DFT results

ZnSiAsP [I212121]; r2SCAN with spin–orbit coupling; intrinsic conductivity per unit relaxation time (σ/τ) at T = 900 K: 0.0016 ×10¹⁸ per Ω m s
monoclinic LaCuMgSe3 [P21/m]; HSE06 with spin–orbit coupling; σ/τ (undoped, best-conducting axis, 900 K): 0.00092 ×10¹⁸ per Ω m s; intrinsic conductivity per relaxation time σ/τ at 900 K along the second most conductive axis: 0.00069 ×10¹⁸ per Ω m s; σ_3/τ (undoped, 900 K): 0.00018 ×10¹⁸ per Ω m s
tetragonal Be2SnGeP4 [I-4]; HSE06 with spin–orbit coupling; intrinsic conductivity per unit relaxation time (σ/τ) at T = 900 K: 0.00041 ×10¹⁸ per Ω m s
HgCd2Te2Se [Cmc21]; r2SCAN with spin–orbit coupling (remark: The undoped crystal's own electrons and holes change the coefficient by 10 μV/K or more up to 10¹⁸ per cm³ at 600 K and up to 10¹⁹ at 900 K, and the second set's often at heavier doping and lower temperature too. Those values, of which some even have their sign reversed, hang on the gap, and on giving electrons and holes the same relaxation time. r2SCAN usually makes a gap too narrow. HSE06 gives these bands a gap of 0.78 eV); σ_c/τ (undoped, 300 K): 0.00026 ×10¹⁸ per Ω m s; σ_c/τ (undoped, 600 K): 0.051 ×10¹⁸ per Ω m s; σ_c/τ (undoped, 900 K): 0.35 ×10¹⁸ per Ω m s
trigonal GaGeSb [P-3m1]; r2SCAN with spin–orbit coupling (remark: The undoped crystal's own electrons and holes change the coefficient by 10 μV/K or more up to 10²⁰ per cm³ at 300 K, up to 10²⁰ at 600 K and up to 10²⁰ at 900 K, and the second set's often at heavier doping and lower temperature too. Those values hang on the overlap, and on giving electrons and holes the same relaxation time. r2SCAN can close a real gap); undoped conductivity σ along lattice vector a divided by scattering time τ at 300 K: 23 ×10¹⁸ per Ω m s; undoped conductivity σ along lattice vector a divided by scattering time τ at 600 K: 27 ×10¹⁸ per Ω m s; undoped conductivity σ along lattice vector a divided by scattering time τ at 900 K: 33 ×10¹⁸ per Ω m s; σ_c/τ (undoped, 300 K): 11 ×10¹⁸ per Ω m s; σ_c/τ (undoped, 600 K): 12 ×10¹⁸ per Ω m s; σ_c/τ (undoped, 900 K): 13 ×10¹⁸ per Ω m s
rhombohedral LaMg3Sb3 [R-3]; r2SCAN with spin–orbit coupling (remark: The undoped crystal's own electrons and holes change the coefficient by 10 μV/K or more up to 10¹⁸ per cm³ at 900 K, and the second set's often at heavier doping and lower temperature too. Those values hang on the gap, and on giving electrons and holes the same relaxation time. r2SCAN usually makes a gap too narrow. HSE06 gives these bands a gap of 0.97 eV); undoped conductivity σ along lattice vector a divided by scattering time τ at 600 K: 0.0012 ×10¹⁸ per Ω m s; undoped conductivity σ along lattice vector a divided by scattering time τ at 900 K: 0.043 ×10¹⁸ per Ω m s; σ_c/τ (undoped, 600 K): 0.0013 ×10¹⁸ per Ω m s; σ_c/τ (undoped, 900 K): 0.038 ×10¹⁸ per Ω m s
orthorhombic Ag2PdCl4 [Cmce]; r2SCAN with spin–orbit coupling (remark: The undoped crystal's own electrons and holes change the coefficient by 10 μV/K or more up to 10¹⁸ per cm³ at 900 K, and the second set's often at heavier doping and lower temperature too. Those values hang on the gap, and on giving electrons and holes the same relaxation time. r2SCAN usually makes a gap too narrow. HSE06 gives these bands a gap of 2.32 eV); intrinsic conductivity per unit relaxation time (σ/τ) at T = 600 K: 0.00022 ×10¹⁸ per Ω m s; intrinsic conductivity per unit relaxation time (σ/τ) at T = 900 K: 0.015 ×10¹⁸ per Ω m s
monoclinic CuGeSiP3 [Cm]; HSE06 with spin–orbit coupling; σ/τ (undoped, best-conducting axis, 300 K): 0.0051 ×10¹⁸ per Ω m s; σ/τ (undoped, best-conducting axis, 600 K): 0.58 ×10¹⁸ per Ω m s; σ/τ (undoped, best-conducting axis, 900 K): 3.5 ×10¹⁸ per Ω m s; intrinsic conductivity per relaxation time σ/τ at 300 K along the second most conductive axis: 0.0012 ×10¹⁸ per Ω m s; intrinsic conductivity per relaxation time σ/τ at 600 K along the second most conductive axis: 0.12 ×10¹⁸ per Ω m s; intrinsic conductivity per relaxation time σ/τ at 900 K along the second most conductive axis: 0.72 ×10¹⁸ per Ω m s
hexagonal ordered Ba0.5Ca0.5As [P-62m]; HSE06 with spin–orbit coupling; intrinsic conductivity per unit relaxation time (σ/τ) at T = 300 K: 0.00028 ×10¹⁸ per Ω m s; intrinsic conductivity per unit relaxation time (σ/τ) at T = 600 K: 0.080 ×10¹⁸ per Ω m s; intrinsic conductivity per unit relaxation time (σ/τ) at T = 900 K: 0.70 ×10¹⁸ per Ω m s
Mg2PdO4 [Imma]; r2SCAN with spin–orbit coupling (remark: The undoped crystal's own electrons and holes change the coefficient by 10 μV/K or more up to 10¹⁹ per cm³ at 900 K, and the second set's often at heavier doping and lower temperature too. Those values hang on the gap, and on giving electrons and holes the same relaxation time. r2SCAN usually makes a gap too narrow. HSE06 gives these bands a gap of 2.47 eV); undoped conductivity σ along lattice vector a divided by scattering time τ at 600 K: 0.00045 ×10¹⁸ per Ω m s; undoped conductivity σ along lattice vector a divided by scattering time τ at 900 K: 0.027 ×10¹⁸ per Ω m s; b-axis electrical conductivity per relaxation time σ/τ of the undoped material at 600 K: 0.00035 ×10¹⁸ per Ω m s; b-axis electrical conductivity per relaxation time σ/τ of the undoped material at 900 K: 0.020 ×10¹⁸ per Ω m s; σ_c/τ (undoped, 600 K): 0.00030 ×10¹⁸ per Ω m s; σ_c/τ (undoped, 900 K): 0.016 ×10¹⁸ per Ω m s
orthorhombic MgNb2O4 [Pbcm]; r2SCAN with spin–orbit coupling; undoped conductivity σ along lattice vector a divided by scattering time τ at 900 K: 0.00091 ×10¹⁸ per Ω m s; b-axis electrical conductivity per relaxation time σ/τ of the undoped material at 900 K: 0.00093 ×10¹⁸ per Ω m s; σ_c/τ (undoped, 900 K): 0.00093 ×10¹⁸ per Ω m s
hexagonal AgAuIn2O4 [P-6m2]; HSE06 with spin–orbit coupling; undoped conductivity σ along lattice vector a divided by scattering time τ at 600 K: 0.045 ×10¹⁸ per Ω m s; undoped conductivity σ along lattice vector a divided by scattering time τ at 900 K: 0.48 ×10¹⁸ per Ω m s; σ_c/τ (undoped, 600 K): 0.031 ×10¹⁸ per Ω m s; σ_c/τ (undoped, 900 K): 0.32 ×10¹⁸ per Ω m s